Compound; Space group; Method; K_0 [GPa]; observed
Al₃Pt₇; C2/m, #12; MACE-MPA-0 (machine-learned potential); 211; -
AlCoMn₂; F-43m, #216; DFT (r2SCAN); 106; -
Ga₄NiLu; Cmcm, #63; DFT (r2SCAN); 103; -
monoclinic potassium hexachlorostannate; -; r2SCAN+rVV10; 16; K2SnCl6 (Fm-3m): bulk modulus 14.3 GPa